Simulation summary

Q: What does PBEsol give for MnSe2Zn (C2/m)?
A: The total spin moment is 0.00 μB/formula unit.

Task: estimate the r2SCAN result for O10Sr4Tc3 (I4/mmm).
Answer: total spin moment per formula unit 0.00 μB

Task: estimate the r2SCAN result for O2S2Sc2Ti (P63/mmc).
Answer: total spin moment per formula unit 0.00 μB

Task: estimate the r2SCAN result for Ag3ReO6 (R-3).
Answer: total spin moment 2.0 μB/formula unit

Q: What does PBE give for Sr2TiMnO6 (Fm-3m) (remark: other calculations of this phase find no net moment)?
A: The magnetic moment is 3.00 μB per formula unit.

Task: estimate the r2SCAN+U+rVV10 result for Mn2O5Sn2 (P21/c).
Answer: magnetic moment 0.00 μB per formula unit

Task: estimate the HSE06 result for GeSe16Zn15 (I-43m).
Answer: total magnetic moment 0.00 μB per formula unit

Q: What does r2SCAN give for LiNiPa2S5 (Cmc21)?
A: The magnetic moment per formula unit is 1.24 μB.

Task: estimate the PBE0 result for NaAuF4 (I4/mcm).
Answer: total magnetic moment per formula unit 0.00 μB

Q: What does PBEsol give for CrMn4Si3 (I4/mcm) (remark: another spin order may be lower)?
A: The magnetic moment is 4.00 μB/formula unit.

Q: What does PBEsol give for FeMnSi2Y (C2) (remark: another spin order may be lower)?
A: The net moment is 2.42 μB/formula unit.

Task: estimate the B3LYP+D3(BJ)-ATM result for hexagonal Gd2O3 (P-3m1) (remark: other calculations of this phase find no net moment).
Answer: total magnetic moment per formula unit 14.0 μB

Task: estimate the r2SCAN+rVV10 result for O11Se2Ta2 (R-3m).
Answer: magnetic moment 0.00 μB/formula unit

Q: What does r2SCAN give for BNi3Pd3Si2 (P-62m)?
A: The total spin moment is 0.00 μB per formula unit.

Q: What does RPBE give for IrSi3 (P63mc)?
A: The magnetic moment is 0.00 μB/formula unit.

Q: What does r2SCAN give for In3Ir (Pnma)?
A: The total spin moment is 0.00 μB/formula unit.